Q: What does DFT (r2SCAN) give for LiGa(PO4)F (P-1)?
A: The zz component of the F electric-field-gradient tensor in its principal axis system is 9.92 ×10²¹ V/m² and the asymmetry parameter η of the F EFG tensor is 0.71.